Simulation summary

formula; functional; remark; result
tetragonal MgSiAs2 (001) grown on tetragonal ZnSnP2 (100), lattice match 3; r2SCAN+rVV10; not checked against measurements; "valence band step from ZnSnP2 to MgSiAs2 -0.01 eV; conduction band step from ZnSnP2 to MgSiAs2 0.15 eV"
zinc-blende AlSb (110) grown on half-Heusler TaRuSb (110); r2SCAN+rVV10 with HSE06 band edges; -; "valence band step from TaRuSb to AlSb -0.500 eV; conduction band step from TaRuSb to AlSb -0.193 eV"